[r²SCAN+U] RbNiAsF₆ (P3, no. 143): hole mass (in the ab plane) = 9.1 m_e
[SevenNet-l3i5 (machine-learned potential)] Rb4OCl2 (I4/mmm) (remark: without LO-TO splitting): top optical phonon = 240 cm⁻¹
[HSE06+SOC] Te2Se (P63mc): undoped Seebeck coefficient (a, 300 K) = -228 μV/K, undoped Seebeck coefficient (a, 600 K) = -133 μV/K, undoped Seebeck coefficient (a, 900 K) = -102 μV/K, undoped Seebeck coefficient (c, 300 K) = 209 μV/K, undoped Seebeck coefficient (c, 600 K) = 153 μV/K, undoped Seebeck coefficient (c, 900 K) = 123 μV/K
[DFT-PBEsol] orthorhombic MgSiN₂ (Pna2₁, no. 33), Au_Si, 6.25% Au: net spin moment of the cell = 3 μB, largest spin moment on one atom = 0.640 μB
[r²SCAN+rVV10] a-Hf₀.₅₄Zr₀.₃₃Al₀.₁₃O₁.₉₃₅ (remark: a learned potential made the glass): density = 7.550 g/cm³, Young's modulus = 151.846 GPa, mean coordination of the cations = 6.250, mean bond length = 2.080 Å, formation energy = -3.653 eV/atom
[DFT-r2SCAN] TaNb (P2₁/m, no. 11): states at the Fermi level per eV per atom of its element (Ta 5d) = 1.15, states at the Fermi level per eV per atom of its element (Nb 4d) = 1.06
[SevenNet-0 (machine-learned potential)] Cd6Te5Se (P31m): shear modulus (Hill average) = 10.12 GPa, Young's modulus (Hill average) = 27.78 GPa, elastic constant C11 = 49.44 GPa, elastic constant C12 = 31.16 GPa, elastic constant C13 = 26.58 GPa, elastic constant C33 = 58.45 GPa
[r²SCAN+SOC] Bi4V2O11 (Cm), electrons: highest power factor over relaxation time (300 K) = 3.4 ×10¹⁰ W/(m K² s), highest power factor over relaxation time (600 K) = 9.2 ×10¹⁰ W/(m K² s), highest power factor over relaxation time (900 K) = 14 ×10¹⁰ W/(m K² s)
[DFT-r2SCAN] Hf2MoC3 (P-3m1), dilute Co solute: heat of solution of Co = 1.56 eV, heat of solution of Co at saturation = 1.56 eV, change of volume by one atom of Co = 8.9 Å³
[DFT-r2SCAN] HfZr6Ti (Amm2): colour CIELAB (L*) = 83, colour CIELAB (a*) = -1, colour CIELAB (b*) = 2, colour CIELAB (C*) = 2
[DFT-r2SCAN] La2Ni5B4 (C2/m): elastic constant (C11) = 284 GPa, elastic constant (C12) = 110 GPa, elastic constant (C13) = 89.4 GPa, elastic constant (C22) = 220 GPa, elastic constant (C23) = 91.3 GPa, elastic constant (C33) = 244 GPa
[r²SCAN with HSE06's shift] a-Zn₀.₅₆Ga₀.₂₆Al₀.₁In₀.₀₈O₁.₂₂ (remark: a learned potential made the glass): refractive index at 633 nm = 1.954
[r²SCAN with HSE06 band edges] Ag₂GaAlS₄ (I4̄, no. 82), N_S, in the growth that favours it most: formation energy with Fermi level in mid gap = 2.37 eV
[DFT-r2SCAN] a-Si₀.₇₅Al₀.₁₆B₀.₀₉OxNy (N/(N+O) = 0.55) (remark: a learned potential made the glass): static dielectric constant = 6.812
[r²SCAN+rVV10 with HSE06 band edges] Cu(100) [Fm3̄m]/AgSbF₆(110) [Ia3̄] (remark: this method failed a lab check: a barrier's change between two metals on one substrate): electron barrier = 1.16 eV, hole barrier = 2.17 eV
[DFT-HSE06] SrZn(SeO₃)₂ (P2₁/c, no. 14): calculated least direct gap = 5.98 eV, calculated band gap with spin-orbit coupling = 5.91 eV
[DFT-r2SCAN] Ta2Ir2GaSb (I-42d): powder d = 56.0 pm/V, largest d with pump and harmonic polarised alike = 76.6 pm/V, Miller ratio = 0.014 pm/V
[DFT-r2SCAN] Sr3DyRhO6 (R-3c): shear modulus = 65.7 GPa, Young's modulus = 167 GPa, Poisson ratio = 0.27, density = 6.64 g/cm³, hydrostatic bulk modulus = 118 GPa, universal anisotropy index = 0.31
[DFT-HSE06] Pb₃SnTe₄ (P4/mmm, no. 123), Va_Sn: transition level above valence band (0/-1) = 0.00 eV, transition level below conduction band (0/-1) = 0.65 eV, transition level above valence band (-1/-2) = 0.00 eV, transition level below conduction band (-1/-2) = 0.65 eV
[DFT-r2SCAN] Nb₆GaC₄ (Cmcm, no. 63): shear modulus = 138 GPa, Young's modulus = 346 GPa
[DFT-r2SCAN] TiTa₈W₂ (C2/m, no. 12): calculated band gap = 0.00 eV
[DFT-r2SCAN] LaMgAuP₂ (P3m1, no. 156): energy of formation = -1.07 eV per atom
[r²SCAN+rVV10] C₇H₉NO₂ (P1̄, no. 2): mean electron mass = 5.50 electron masses
[r²SCAN+U+rVV10] Tl6Fe3Br14 (P1): calculated least direct gap = 1.38 eV, calculated band gap with spin-orbit coupling = 1.33 eV